We ran HSE06 + spin-orbit coupling on electron transport in CaC₂O₄ in Pmna and found that its thermopower at 900 K for a doping level of 1e+18 cm⁻³ is -790 uV/K, its thermopower at 900 K for a doping level of 1e+19 cm⁻³ is -592 uV/K, its thermopower at 900 K for a doping level of 1e+20 cm⁻³ is -393 uV/K and its thermopower at 900 K for a doping level of 1e+21 cm⁻³ is -189 uV/K.
When holes in CaPtTeO₆ in P312 is calculated with r²SCAN + spin-orbit coupling (remark: The holes are so heavy that they may hop rather than move in bands, which the calculation assumes), the thermopower at 900 K for a doping level of 1e+18 cm⁻³ is 862 uV/K, the thermopower at 900 K for a doping level of 1e+19 cm⁻³ is 664 uV/K, the thermopower at 900 K for a doping level of 1e+20 cm⁻³ is 465 uV/K and the thermopower at 900 K for a doping level of 1e+21 cm⁻³ is 265 uV/K.
We ran r²SCAN + spin-orbit coupling on holes in vacancy-ordered double perovskite Cs2SnCl6 in Fm-3m and found that its thermopower at 900 K for a doping level of 1e+18 cm⁻³ is 833 uV/K, its thermopower at 900 K for a doping level of 1e+19 cm⁻³ is 634 uV/K, its thermopower at 900 K for a doping level of 1e+20 cm⁻³ is 436 uV/K and its thermopower at 900 K for a doping level of 1e+21 cm⁻³ is 239 uV/K.
When electron transport in AuGaSe₂ in P4₂/m is calculated with r²SCAN + spin-orbit coupling, the thermopower at 900 K for a doping level of 1e+18 cm⁻³ is -643 uV/K, the thermopower at 900 K for a doping level of 1e+19 cm⁻³ is -446 uV/K, the thermopower at 900 K for a doping level of 1e+20 cm⁻³ is -258 uV/K and the thermopower at 900 K for a doping level of 1e+21 cm⁻³ is -112 uV/K.
We ran r²SCAN + spin-orbit coupling on electron transport in Ca₃Ga₂O₆ in I4/mmm and found that its thermopower at 900 K for a doping level of 1e+18 cm⁻³ is -550 uV/K, its thermopower at 900 K for a doping level of 1e+19 cm⁻³ is -354 uV/K and its thermopower at 900 K for a doping level of 1e+20 cm⁻³ is -170 uV/K.
When electron transport in TlSmSe₂ in R3̄m is calculated with HSE06 hybrid DFT, the thermopower at 900 K for a doping level of 1e+18 cm⁻³ is -741 uV/K, the thermopower at 900 K for a doping level of 1e+19 cm⁻³ is -542 uV/K, the thermopower at 900 K for a doping level of 1e+20 cm⁻³ is -345 uV/K and the thermopower at 900 K for a doping level of 1e+21 cm⁻³ is -156 uV/K.
When holes in GeSi7O16 in P3121 is calculated with r²SCAN + spin-orbit coupling (remark: The holes are so heavy that they may hop rather than move in bands, which the calculation assumes), the thermopower at 900 K for a doping level of 1e+18 cm⁻³ is 888 uV/K, the thermopower at 900 K for a doping level of 1e+19 cm⁻³ is 690 uV/K, the thermopower at 900 K for a doping level of 1e+20 cm⁻³ is 492 uV/K and the thermopower at 900 K for a doping level of 1e+21 cm⁻³ is 295 uV/K.
When holes in La₂ZnTiO₆ in P2₁/c is calculated with HSE06 + spin-orbit coupling, the thermopower at 900 K for a doping level of 1e+18 cm⁻³ is 804 uV/K, the thermopower at 900 K for a doping level of 1e+19 cm⁻³ is 605 uV/K, the thermopower at 900 K for a doping level of 1e+20 cm⁻³ is 409 uV/K and the thermopower at 900 K for a doping level of 1e+21 cm⁻³ is 222 uV/K.
We ran HSE06 + spin-orbit coupling on electron transport in Zr₂Ni₂AlBi in I4̄2d and found that its thermopower at 900 K for a doping level of 1e+18 cm⁻³ is -304 uV/K, its thermopower at 900 K for a doping level of 1e+19 cm⁻³ is -396 uV/K, its thermopower at 900 K for a doping level of 1e+20 cm⁻³ is -276 uV/K and its thermopower at 900 K for a doping level of 1e+21 cm⁻³ is -112 uV/K.
When holes in defect chalcopyrite HgGa₂S₄ is calculated with HSE06 + spin-orbit coupling, the thermopower at 900 K for a doping level of 1e+18 cm⁻³ is 802 uV/K, the thermopower at 900 K for a doping level of 1e+19 cm⁻³ is 603 uV/K, the thermopower at 900 K for a doping level of 1e+20 cm⁻³ is 406 uV/K and the thermopower at 900 K for a doping level of 1e+21 cm⁻³ is 212 uV/K.
When electron transport in SrPdSi in P2₁3 is calculated with r²SCAN + spin-orbit coupling (remark: The undoped crystal's own electrons and holes change the coefficient by 10 μV/K or more up to 10²¹ per cm³ at 300 K, up to 10²¹ at 600 K and up to 10²¹ at 900 K, and the second set's often at heavier doping and lower temperature too. Those values, of which some even have their sign reversed, hang on the overlap, and on giving electrons and holes the same relaxation time. HSE06 gives these bands no gap), the thermopower at 900 K for a doping level of 1e+18 cm⁻³ is 28 uV/K, the thermopower at 900 K for a doping level of 1e+19 cm⁻³ is 28 uV/K, the thermopower at 900 K for a doping level of 1e+20 cm⁻³ is 28 uV/K and the thermopower at 900 K for a doping level of 1e+21 cm⁻³ is 26 uV/K.
When holes in Mg₂Ir₅AlB₂ in P4/mbm is calculated with r²SCAN + spin-orbit coupling (remark: The undoped crystal's own electrons and holes change the coefficient by 10 μV/K or more up to 10²¹ per cm³ at 300 K, up to 10²¹ at 600 K and up to 10²¹ at 900 K, and the second set's often at heavier doping and lower temperature too. Those values hang on the overlap, and on giving electrons and holes the same relaxation time. r2SCAN can close a real gap), the thermopower at 900 K for a doping level of 1e+18 cm⁻³ is 12 uV/K, the thermopower at 900 K for a doping level of 1e+19 cm⁻³ is 12 uV/K, the thermopower at 900 K for a doping level of 1e+20 cm⁻³ is 12 uV/K and the thermopower at 900 K for a doping level of 1e+21 cm⁻³ is 10 uV/K.
We ran r²SCAN + spin-orbit coupling on electron transport in Ag₂BeSnSe₄ in I4̄ (remark: The undoped crystal's own electrons and holes change the coefficient by 10 μV/K or more up to 10¹⁸ per cm³ at 900 K, and the second set's often at heavier doping and lower temperature too. Those values hang on the gap, and on giving electrons and holes the same relaxation time. r2SCAN usually makes a gap too narrow. HSE06 gives these bands a gap of 1.39 eV) and found that its thermopower at 900 K for a doping level of 1e+18 cm⁻³ is -390 uV/K, its thermopower at 900 K for a doping level of 1e+19 cm⁻³ is -222 uV/K and its thermopower at 900 K for a doping level of 1e+20 cm⁻³ is -118 uV/K.
We ran r²SCAN + spin-orbit coupling on holes in GeAsSe in Pnna and found that its thermopower at 900 K for a doping level of 1e+18 cm⁻³ is 775 uV/K, its thermopower at 900 K for a doping level of 1e+19 cm⁻³ is 576 uV/K, its thermopower at 900 K for a doping level of 1e+20 cm⁻³ is 378 uV/K and its thermopower at 900 K for a doping level of 1e+21 cm⁻³ is 178 uV/K.
We ran HSE06 + spin-orbit coupling on holes in Y₃NbO₇ in C222₁ and found that its thermopower at 900 K for a doping level of 1e+18 cm⁻³ is 756 uV/K, its thermopower at 900 K for a doping level of 1e+19 cm⁻³ is 558 uV/K, its thermopower at 900 K for a doping level of 1e+20 cm⁻³ is 361 uV/K and its thermopower at 900 K for a doping level of 1e+21 cm⁻³ is 179 uV/K.
When electron transport in wolframite InNbO₄ is calculated with r²SCAN + spin-orbit coupling, the thermopower at 900 K for a doping level of 1e+18 cm⁻³ is -805 uV/K, the thermopower at 900 K for a doping level of 1e+19 cm⁻³ is -607 uV/K, the thermopower at 900 K for a doping level of 1e+20 cm⁻³ is -409 uV/K and the thermopower at 900 K for a doping level of 1e+21 cm⁻³ is -215 uV/K.
We ran r²SCAN + spin-orbit coupling on electron transport in SrGaAs in Pnma (remark: The undoped crystal's own electrons and holes change the coefficient by 10 μV/K or more up to 10²⁰ per cm³ at 300 K, up to 10²⁰ at 600 K and up to 10²⁰ at 900 K, and the second set's often at heavier doping and lower temperature too. Those values, of which some even have their sign reversed, hang on the overlap, and on giving electrons and holes the same relaxation time. r2SCAN can close a real gap. HSE06 gives these bands no gap) and found that its thermopower at 900 K for a doping level of 1e+18 cm⁻³ is 6 uV/K, its thermopower at 900 K for a doping level of 1e+19 cm⁻³ is 3 uV/K, its thermopower at 900 K for a doping level of 1e+20 cm⁻³ is -28 uV/K and its thermopower at 900 K for a doping level of 1e+21 cm⁻³ is -90 uV/K.
When holes in KH₃PO₃F in P2₁/c is calculated with r²SCAN + spin-orbit coupling (remark: The holes are so heavy that they may hop rather than move in bands, which the calculation assumes), the thermopower at 900 K for a doping level of 1e+18 cm⁻³ is 790 uV/K, the thermopower at 900 K for a doping level of 1e+19 cm⁻³ is 592 uV/K, the thermopower at 900 K for a doping level of 1e+20 cm⁻³ is 393 uV/K and the thermopower at 900 K for a doping level of 1e+21 cm⁻³ is 189 uV/K.
When electron transport in Na₂GeTeO₆ in P3̄1c is calculated with HSE06 + spin-orbit coupling, the thermopower at 900 K for a doping level of 1e+18 cm⁻³ is -542 uV/K, the thermopower at 900 K for a doping level of 1e+19 cm⁻³ is -345 uV/K and the thermopower at 900 K for a doping level of 1e+20 cm⁻³ is -163 uV/K.
We ran HSE06 + spin-orbit coupling on electrons in rock-salt CdS in Fm-3m and found that its thermopower at 900 K for a doping level of 1e+18 cm⁻³ is -536 uV/K, its thermopower at 900 K for a doping level of 1e+19 cm⁻³ is -350 uV/K and its thermopower at 900 K for a doping level of 1e+20 cm⁻³ is -166 uV/K.
When holes in Zn₂HfO₄ in C2/m is calculated with r²SCAN + spin-orbit coupling, the thermopower at 900 K for a doping level of 1e+18 cm⁻³ is 831 uV/K, the thermopower at 900 K for a doping level of 1e+19 cm⁻³ is 633 uV/K, the thermopower at 900 K for a doping level of 1e+20 cm⁻³ is 436 uV/K and the thermopower at 900 K for a doping level of 1e+21 cm⁻³ is 253 uV/K.
We ran HSE06 + spin-orbit coupling on holes in BaGeN2 in Cmce and found that its thermopower at 900 K for a doping level of 1e+18 cm⁻³ is 770 uV/K, its thermopower at 900 K for a doping level of 1e+19 cm⁻³ is 572 uV/K, its thermopower at 900 K for a doping level of 1e+20 cm⁻³ is 376 uV/K and its thermopower at 900 K for a doping level of 1e+21 cm⁻³ is 201 uV/K.
We ran r²SCAN + spin-orbit coupling on electron transport in Hf₂TiS₆ in C2/m (remark: The undoped crystal's own electrons and holes change the coefficient by 10 μV/K or more up to 10¹⁸ per cm³ at 600 K and up to 10¹⁹ at 900 K, and the second set's often at heavier doping and lower temperature too. Those values, of which some even have their sign reversed, hang on the gap, and on giving electrons and holes the same relaxation time. r2SCAN usually makes a gap too narrow. HSE06 gives these bands a gap of 1.28 eV) and found that its thermopower at 900 K for a doping level of 1e+18 cm⁻³ is 64 uV/K, its thermopower at 900 K for a doping level of 1e+19 cm⁻³ is -274 uV/K, its thermopower at 900 K for a doping level of 1e+20 cm⁻³ is -344 uV/K and its thermopower at 900 K for a doping level of 1e+21 cm⁻³ is -160 uV/K.
When holes in ordered Bi₂Te₂.₅Se₀.₅ in C2/m is calculated with r²SCAN + spin-orbit coupling (remark: The undoped crystal's own electrons and holes change the coefficient by 10 μV/K or more up to 10²¹ per cm³ at 300 K, up to 10²¹ at 600 K and up to 10²¹ at 900 K, and the second set's often at heavier doping and lower temperature too. Those values, of which some even have their sign reversed, hang on the overlap, and on giving electrons and holes the same relaxation time. r2SCAN can close a real gap. HSE06 gives these bands no gap), the thermopower at 900 K for a doping level of 1e+18 cm⁻³ is -48 uV/K, the thermopower at 900 K for a doping level of 1e+19 cm⁻³ is -47 uV/K, the thermopower at 900 K for a doping level of 1e+20 cm⁻³ is -43 uV/K and the thermopower at 900 K for a doping level of 1e+21 cm⁻³ is 1 uV/K.